Computed values

formula & symmetry & theory & remark & result \\
\hline
Ca3Pt6SiB2 & R-3m, no. 166 & r2SCAN & - & conventional cell volume (hexagonal axes, 36 atoms) 577.8 Å³ \\
TiCuSi & P-62m, no. 189 & PBE & - & conventional cell volume (9 atoms) 124.7 Å³ \\
Hf6NiSb2 & P-62m, no. 189 & PBEsol & - & conventional cell volume 179.8 Å³; number of formula units Z 1 \\
Zr4ON & C2/c, no. 15 & r2SCAN & - & conventional cell volume (Z = 4) 386.6 Å³ \\
ScWCN & P63mc & r2SCAN & - & conventional cell volume (Z = 2) 85.12 Å³ \\
Li3(O2)2 & P-6m2 & r2SCAN & - & conventional cell volume (Z = 1) 59.99 Å³ \\
BaSbCl & Cc, no. 9 & vdW-DF-C09 & doubtful: it relaxed to a cell whose proportions differ from the given one's by over 8% & conventional cell volume (Z = 4) 427.4 Å³ \\
Ba3Sc4O9 & R-3, no. 148 & r2SCAN & - & conventional cell volume (hexagonal axes, 48 atoms) 695.7 Å³ \\